Computed values

HgCd2S2Se in R3m by GGA-PBEsol → unit-cell volume (hexagonal axes, 18 atoms) 468.7 Å³, volume per atom 26.04 Å³
Sr2MgP2 in Cmc21 by PET-OMat-S (machine-learned potential) → volume of the conventional unit cell (20 atoms) 543.1 Å³, volume per atom 27.16 Å³
Ca3Sn5 in Cmcm by HSE → unit-cell volume (32 atoms) 910.4 Å³
BaSrCa2Si2 in Pmc21 by r²SCAN → unit cell volume (12 atoms) 381.0 Å³
ordered Ga0.125Al0.875P in Pm by GGA-PBEsol → conventional cell volume 326.8 Å³, number of atoms in the cell 16
PtAl4Si in P4/mmm by optB88-vdW → volume of the unit cell 106.6 Å³, number of formula units Z 1
Fe2Pt3Ni4 in C2/m by HSE → volume of the unit cell (18 atoms) 237.3 Å³
Ag2Al in C2/c by SOGGA11 → unit cell volume 209.0 Å³, number of formula units Z 4
BaPbSn2O6 in Amm2 by PET-OMat-S (machine-learned potential) → unit-cell volume 290.4 Å³, number of atoms in the cell 20, volume per atom 14.52 Å³
rock-salt SnSe in Fm-3m by rev-vdW-DF2 → volume of the unit cell 218.9 Å³, number of atoms in the cell 8
CoPd5GeSi2 in Amm2 by r²SCAN → volume of the conventional unit cell (Z = 2) 251.4 Å³, volume per atom 13.96 Å³
Cd5Hg3Se6Te2 in R3m by r²SCAN → volume of the conventional unit cell (hexagonal axes) 1470 Å³, number of formula units Z 3